DFT results

Heusler GaMnCo2 (Fm-3m); r²SCAN; net magnetisation per formula unit 4.32 Bohr magnetons
orthorhombic CoNpGe2 (Cmcm); r²SCAN; net moment per formula unit 0.00 μB
BaSi2O5 (Pnma); r2SCAN+rVV10; magnetic moment 0.00 μB/formula unit
cubic AlBe4Pt (F-43m); r²SCAN; total magnetic moment per formula unit 0.00 μB
tetragonal Fe2BaTe4 (I4/m); r2SCAN+rVV10; total spin moment 0.00 μB/formula unit
tetragonal PtPd2Sc5 (I4/mcm); r²SCAN; total magnetic moment 0.46 μB/formula unit
La6FeBi2 (P-62m); HSE (remark: other calculations of this phase find no net moment); magnetic moment per formula unit 3.83 μB
hexagonal Al2Ir3La (P6/mmm); GGA-PBE; net magnetic moment 0.00 μB per formula unit